Hf2PS (space group P-6m2) by r2SCAN => unit-cell volume 71.04 Å³, number of formula units Z 1
InGaAlAs3 (space group P3m1) by PBE => volume of the unit cell (6 atoms) 154.3 Å³